[HSE06 hybrid DFT] InAlN2 (No. 166), +1.2% biaxial strain in the (0001) plane: calculated minimum direct band gap = 3.373 eV; vs measured: Al0.5In0.5N (alloy, wurtzite, P63mc): optical gap = 2.56 eV (film, sputtered on sapphire, degenerate n-type 10^20-10^21 cm-3, Burstein-Moss shifted)
[GW (G0W0 from PBEsol)] Li2MgC2O6 (No. 166): calculated minimum direct band gap = 6.592 eV
[DSH] RbK3I4 (Cmmm), on the lattice of RbTl3I4: calculated minimum direct band gap = 6.459 eV
[r2SCAN meta-GGA] CsRbGeBr4 (No. 107), -1% biaxial strain in the (110) plane: calculated minimum direct band gap = 1.335 eV
[HSE06 hybrid DFT] K4NiPdS4 (No. 12), -2.4% biaxial strain in the (001) plane: calculated minimum direct band gap = 2.853 eV, strain-induced change in total energy = 5.748 meV/atom, half-trace of the in-plane stress tensor (compression negative) = -1.592 GPa
[GLLB-SC] SrS2 (No. 140), at 4.5 GPa: calculated minimum direct band gap = 3.402 eV
[r2SCAN meta-GGA] GeSiC2 (R3m), at 5 GPa: calculated minimum direct band gap = 2.357 eV
[GLLB-SC] Ba2GeSe4 (No. 11), +2% biaxial strain in the (100) plane: calculated minimum direct band gap = 2.897 eV